Computed values

r2SCAN meta-GGA predicts that the barium indium oxide Ba2InO4 (I4/mmm) has a visible light transmittance of a 10 nm film of 89 %, a width of the photon-energy range with hyperbolic dispersion of 0.04 eV and a mean interband ε″ (800–2500 nm) of 6.4.
r2SCAN meta-GGA predicts that Sr2Ag3 (Immm) has a visible light transmittance of a 10 nm film of 48 %, a width of the photon-energy range with hyperbolic dispersion of 0.00 eV and a mean interband ε″ (800–2500 nm) of 34.
r2SCAN+rVV10 gives the strontium yttrium telluride Sr2Y3Te6 (C2/m) a visible light transmittance of a 10 nm film of 79 %, a width of the photon-energy range with hyperbolic dispersion of 0.04 eV and a mean interband ε″ (800–2500 nm) of 0.04.
r2SCAN+rVV10 predicts that C16H4AgCl4N8 (I4_1/a) has a visible light transmittance of a 10 nm film of 74 %, a width of the photon-energy range with hyperbolic dispersion of 0.17 eV and a mean interband ε″ (800–2500 nm) of 2.8.
r2SCAN meta-GGA predicts that the Ba-Cu-Ga compound BaCu2Ga (Pmmn) has a visible light transmittance of a 10 nm film of 37 %, a width of the photon-energy range with hyperbolic dispersion of 0.19 eV and a mean interband ε″ (800–2500 nm) of 26.
r2SCAN meta-GGA gives the calcium aluminum germanide Ca3Al2Ge2 (Immm) a visible light transmittance of a 10 nm film of 26 %, a width of the photon-energy range with hyperbolic dispersion of 0.36 eV and a mean interband ε″ (800–2500 nm) of 8.2.
r2SCAN meta-GGA gives the calcium yttrium scandium sulfide CaY2ScS4 (P2/m) a visible light transmittance of a 10 nm film of 85 %, a width of the photon-energy range with hyperbolic dispersion of 0.00 eV and a mean interband ε″ (800–2500 nm) of 9.1.
r2SCAN meta-GGA gives the copper cobalt sulfide Cu3CoS4 (I-42m) a visible light transmittance of a 10 nm film of 53 %, a width of the photon-energy range with hyperbolic dispersion of 0.00 eV and a mean interband ε″ (800–2500 nm) of 11.